Calculated properties

With r2SCAN + SOC, we obtain for CB electrons in CuC2N3 (space group Cmcm, No. 63) a S (300 K, doping 1e+18 cm⁻³) of -456 μV K⁻¹, a S (300 K, doping 1e+19 cm⁻³) of -262 μV K⁻¹, a S (300 K, doping 1e+20 cm⁻³) of -98 μV K⁻¹ and a S (300 K, doping 1e+21 cm⁻³) of -32 μV K⁻¹.